Calculated properties

Ba3 C2 O12 V3 (space group P-62m) by PBE+U => conventional cell volume (20 atoms) 271.6 Å³
Cu3 Ni1 Pt2 (space group C2/m) by DFT-r2SCAN => conventional cell volume 152.5 Å³, number of formula units Z 2
Co4 Sc1 Ti1 (space group F-43m) by WC => conventional cell volume 296.5 Å³, number of formula units Z 4
sulfur (S) (space group P3221) by PBEsol+D3 => conventional cell volume 64.76 Å³, number of atoms in the cell 3
ScSO (space group Cmce) by r²SCAN+rVV10 => conventional cell volume (24 atoms) 334.5 Å³
Ag1 K2 Nb1 O4 (space group I-4) by DFT-PBEsol => conventional cell volume 302.3 Å³, number of atoms in the cell 16, volume per atom 18.89 Å³
Al1 Co1 Nb1 (space group Pnma) by DFT-r2SCAN => conventional cell volume (Z = 8) 338.2 Å³
MgSO4·H2O (space group C2/c) by DFT-r2SCAN => conventional cell volume 355.7 Å³, number of formula units Z 4
O6 Sn1 Ti2 (space group C222) by SevenNet-l3i5 (machine-learned potential) => conventional cell volume (Z = 2) 388.3 Å³, volume per atom 21.57 Å³
germanium (Ge) by revTPSS => conventional cell volume (8 atoms) 182.9 Å³, volume per atom 22.86 Å³
ordered Rb0.25K0.75Br (space group Pm-3m) by r²SCAN+rVV10 => conventional cell volume (8 atoms) 291.4 Å³
As1 La1 Zr1 (space group P4/nmm) by MS-PBEl => conventional cell volume 148.5 Å³, number of formula units Z 2
K2MgGeS4 (space group I-42m) by MS-B86bl => conventional cell volume (16 atoms) 413.6 Å³
antifluorite potassium oxide (space group Fm-3m) by vdW-DF3-opt2 => conventional cell volume 256.3 Å³, number of formula units Z 4, volume per atom 21.36 Å³
Ba2 O6 Sn1 Ti1 (space group Amm2) by rigid-ion Morse (force field) (remark: doubtful) => conventional cell volume 268.8 Å³, number of formula units Z 2, volume per atom 13.44 Å³
Au2GeTe2Se (space group Cmc21) by r²SCAN+rVV10 => conventional cell volume 674.9 Å³, number of formula units Z 4
Na1 Rh1 Se2 (space group R-3m) by DFT-PBEsol => conventional cell volume (hexagonal axes) 240.9 Å³, number of atoms in the cell 12
ordered ZnGeSb0.25As1.75 (space group F-43m) by DFT-r2SCAN => conventional cell volume 1510 Å³, number of atoms in the cell 64, volume per atom 23.59 Å³
Be1 Se3 Te1 Zn3 (space group R3m) by PET-OMat-S (machine-learned potential) => conventional cell volume (hexagonal axes, Z = 3) 564.4 Å³
Hf1 Sn1 (space group P213) by DFT-PBEsol => conventional cell volume (Z = 4) 175.3 Å³
Al1 La1 (space group I4/mmm) by DFT-r2SCAN => conventional cell volume 434.1 Å³, number of atoms in the cell 16
C3 N1 Nb4 (space group Cmmm) by TM => conventional cell volume 176.8 Å³, number of formula units Z 2
Al1 Li2 (space group Cmcm) by DFT (LDA) => conventional cell volume 187.0 Å³, number of formula units Z 4
Zr2GaC MAX phase by DFT-PBEsol => conventional cell volume 132.8 Å³, number of formula units Z 2
Rh3 W1 (space group P63/mmc) by HISS => conventional cell volume 109.4 Å³, number of formula units Z 2
Ag1 F5 Fe1 (space group C2/c) by r²SCAN+U => conventional cell volume 396.8 Å³, number of atoms in the cell 28
Bi1 Sb3 Se1 Te5 (space group R3m) by PBE+D3(BJ) => conventional cell volume (hexagonal axes) 931.4 Å³, number of atoms in the cell 30
Ga3 Th1 (space group P63/mmc) by DFT-r2SCAN => conventional cell volume (Z = 2) 164.5 Å³, volume per atom 20.56 Å³
Al1 Au3 (space group Pmmn) by DFT-r2SCAN => conventional cell volume (8 atoms) 134.2 Å³
Nb3 Ru5 (space group Cmmm) by DFT-r2SCAN => conventional cell volume 243.2 Å³, number of formula units Z 2, volume per atom 15.20 Å³
Al3 Ni4 Pd1 (space group P4/mmm) by PET-OMat-S (machine-learned potential) => conventional cell volume 98.01 Å³, number of formula units Z 1, volume per atom 12.25 Å³
gadolinium cuprate (Gd2CuO4) (space group I4/mmm) by DFT-PBEsol => conventional cell volume 175.4 Å³, number of formula units Z 2, volume per atom 12.53 Å³